Calculated properties

We ran r2SCAN on Tl3MnO6 in R-3 and found that its unit cell volume (hexagonal axes) is 817.2 Å³ and its number of formula units Z is 6.
We ran r2SCAN on ThRh4B4 in P42/nmc and found that its unit cell volume (Z = 2) is 217.1 Å³.
We ran HSE06 on V3GeS8 in Immm and found that its unit cell volume is 440.2 Å³ and its number of atoms in the cell is 24.
When Sr4Ce3NpN8 in R-3m is calculated with r2SCAN, the unit cell volume (hexagonal axes, 48 atoms) is 817.4 Å³.